First-principles data

DFT (r2SCAN) gives palladium silicide (PdSi) (space group P4/nmm) a mean Bader charge (Pd) of -0.61 e and a mean Bader charge (Si) of 0.61 e. hybrid DFT (HSE06) predicts that the MgGeP2 (101)/AgGaSe2 (101) heterojunction, coincidence cell 3 (remark: this method missed its lab check) has a conduction offset (film less substrate) of 0.58 eV. r2SCAN+rVV10 predicts that francium lanthanum sulfide (FrLaS2) (space group P6_3/mmc) has an electron density of states mass of 1.4 m_e, an effective density of conduction states at 300 K of 3.9e+19 per cm³, a distance to the next conduction band of 0.27 eV, a hole mass of 2.8 m_e, a hole density of states mass of 4.4 m_e and an effective density of valence states at 300 K of 2.3e+20 per cm³. DFT (r2SCAN) gives intermetallic LiNbRhGa (space group F-43m) a density of 7.966 g/cm³, a mean distance to the nearest neighbour of 2.642 Å, a lattice constant a of 6.102 Å and a mean distance from the Ga site to its 8 nearest neighbours of 2.642 Å.